Computed values

Compound & Space group & Theory & Result \\
\hline
Ti$_2$TaV$_3$C$_4$ & C2, no. 5 & r2SCAN+SOC & conventional cell volume (20 atoms) 230.0 Å³ \\
BaSiS$_3$ & C2/m, no. 12 & MACE-MPA-0 (machine-learned potential) & conventional cell volume (Z = 4) 535.7 Å³ \\
Sr$_6$Sn$_2$O & P2$_1$/c, no. 14 & r2SCAN+rVV10 & conventional cell volume (Z = 2) 580.1 Å³ \\
TiVTa6 & P4/mmm & r2SCAN & conventional cell volume 139.0 Å³; number of atoms in the cell 8 \\
SrCa$_2$Mg$_6$N$_6$ & P$\bar{3}$1m, no. 162 & PBEsol & conventional cell volume 202.0 Å³; number of formula units Z 1; volume per atom 13.46 Å³ \\
AuSn & R$\bar{3}$m, no. 166 & r2SCAN & conventional cell volume (hexagonal axes) 136.8 Å³; number of formula units Z 3 \\
Fe(BF$_4$)F & P4/n, no. 85 & r2SCAN+U & conventional cell volume 161.4 Å³; number of atoms in the cell 14 \\
C$_4$H$_4$N$_8$ & P2$_1$/c, no. 14 & HSE06+D3 & conventional cell volume (Z = 2) 335.6 Å³ \\
Mo3WSe8 & Pmm2 & GFN1-xTB (tight binding) & conventional cell volume (12 atoms) 236.8 Å³; volume per atom 19.73 Å³ \\
CaMgAgAuCd & C222$_1$, no. 20 & HSE06 & conventional cell volume (Z = 4) 467.0 Å³ \\
Hf$_4$Zr$_2$C$_3$N$_3$ & C2/m, no. 12 & LDA & conventional cell volume 281.7 Å³; number of formula units Z 2; volume per atom 11.74 Å³ \\
Na$_2$CeMgTe$_4$ & P2/m, no. 10 & r2SCAN+rVV10 & conventional cell volume (8 atoms) 243.9 Å³ \\
K$_2$NaYF$_6$ & P2$_1$/c, no. 14 & r2SCAN & conventional cell volume (Z = 2) 326.4 Å³ \\
SbAs$_3$Se$_6$ & P$\bar{1}$, no. 2 & r2SCAN+rVV10 & conventional cell volume (Z = 2) 538.4 Å³; volume per atom 26.92 Å³ \\
CaZrAs$_2$ & I4$_1$/amd, no. 141 & r2SCAN & conventional cell volume 365.1 Å³; number of formula units Z 4 \\
WMoSSe$_3$ & Pmn2$_1$, no. 31 & r2SCAN+rVV10 & conventional cell volume 240.4 Å³; number of formula units Z 2 \\
Sc$_2$Mn$_5$AlB$_2$ & P4/mbm, no. 127 & r2SCAN & conventional cell volume 259.6 Å³; number of atoms in the cell 20 \\
KLaPdO$_3$ & C2/m, no. 12 & MACE-MPA-0 (machine-learned potential) & conventional cell volume 402.9 Å³; number of atoms in the cell 24 \\
SrCa$_4$MgO$_6$ & C2/m, no. 12 & PBEsol & conventional cell volume (24 atoms) 323.9 Å³ \\
FeIn2Te4 & I-4 & r2SCAN+rVV10 & conventional cell volume (14 atoms) 467.6 Å³ \\
Sc3Mo & Immm & rMS-RPBEl & conventional cell volume 170.5 Å³; number of formula units Z 2 \\
Ti$_2$S$_2$SeTe & P3m1, no. 156 & rev-vdW-DF2 & conventional cell volume (6 atoms) 130.9 Å³ \\
perovskite potassium zinc fluoride & Pm$\bar{3}$m, no. 221 & PET-OMAD-S (machine-learned potential) & conventional cell volume (Z = 1) 66.62 Å³ \\
HfZr$_2$TiSe$_8$ & P$\bar{4}$m2, no. 115 & MACE-MPA-0 (machine-learned potential) & conventional cell volume 282.7 Å³; number of formula units Z 1; volume per atom 23.56 Å³ \\